DFT results

With revPBE, we obtain for Tl3PS4 in Pnma (remark: it relaxed far from the starting structure) a volume of the unit cell of 1104 Å³, a number of atoms in the cell of 32 and a volume per atom of 34.50 Å³.
With r2SCAN+rVV10, we obtain for Th₃BaAs₄ in P6₃/mmc a volume of the conventional unit cell (Z = 2) of 464.6 Å³ and a volume per atom of 29.04 Å³.
Calculations on rhombohedral lanthanum oxide fluoride in R3̄m with r2SCAN yield a cell volume (hexagonal axes) of 287.1 Å³ and a number of formula units Z of 6.
Calculations on TlHf2S4 in Pnma with r2SCAN yield a unit cell volume (28 atoms) of 614.9 Å³.
With r2SCAN, we obtain for AlZn₂Ag₄ in Cmmm a cell volume V of 237.1 Å³ and a number of formula units Z of 2.
Calculations on ZnPbTe₂ in P4/mmm with PBEsol yield a unit cell volume of 210.9 Å³, a number of atoms in the cell of 8 and a volume per atom of 26.36 Å³.
Calculations on Ti4FeNi in P4/mmm with PBEsol yield a unit cell volume (6 atoms) of 83.16 Å³.
With PBEsol, we obtain for Ni₂YSi₂ in I4/mmm a unit cell volume (10 atoms) of 145.6 Å³.
Calculations on ZnCuAgGeTe₄ in I4̄ with PET-OMAD-S (machine-learned potential) yield a cell volume of 452.9 Å³ and a number of formula units Z of 2.
With r2SCAN, we obtain for LiSrP in P-6m2 a unit-cell volume of 67.53 Å³ and a number of atoms in the cell of 3.
With PBEsol, we obtain for PtTh in Cmcm a conventional cell volume of 191.1 Å³, a number of atoms in the cell of 8 and a volume per atom of 23.89 Å³.
With r2SCAN+rVV10, we obtain for AmTlTe₂ in R3̄m a volume of the conventional unit cell (hexagonal axes, Z = 3) of 421.8 Å³ and a volume per atom of 35.15 Å³.
Calculations on AgSrO₂ in C2/m with HSE06 yield a unit cell volume (Z = 4) of 248.6 Å³.
With r2SCAN, we obtain for CoFe₃ in P4/nmm a unit cell volume of 92.25 Å³ and a number of formula units Z of 2.
Calculations on Ru₁₆TiCa₇O₄₈ in P31m with r2SCAN yield a volume of the conventional unit cell (72 atoms) of 890.6 Å³ and a volume per atom of 12.37 Å³.
With r2SCAN, we obtain for Nb3V2Te4 in Cm a cell volume V (18 atoms) of 413.5 Å³ and a volume per atom of 22.97 Å³.
Calculations on Mo₂SiTeSe₅ in P2 with r2SCAN+rVV10 yield a conventional cell volume (Z = 2) of 485.3 Å³.
With r2SCAN+rVV10, we obtain for Si3As4 in P-43m a cell volume V (7 atoms) of 149.5 Å³.
Calculations on Cs3K2AuAs2 in R-3m with r2SCAN yield a cell volume V (hexagonal axes, 24 atoms) of 876.2 Å³ and a volume per atom of 36.51 Å³.
With r2SCAN+D3(BJ)-ATM, we obtain for Zr₂LaNaO₆ in Fm3̄m a cell volume (40 atoms) of 556.0 Å³ and a volume per atom of 13.90 Å³.
Calculations on CdRbP in P6̄m2 with PBEsol yield a cell volume V (3 atoms) of 88.30 Å³.
Calculations on Ta3Ru12Ga10Ge in Amm2 with r2SCAN yield a volume of the conventional unit cell (Z = 2) of 734.8 Å³.
Calculations on Fe₃RbTe₃ in P2₁/m with r2SCAN yield a volume of the unit cell (14 atoms) of 373.1 Å³.
With r2SCAN+U, we obtain for tapiolite-(Mn) (manganese(II) tantalate) a unit cell volume (Z = 2) of 212.9 Å³ and a volume per atom of 11.83 Å³.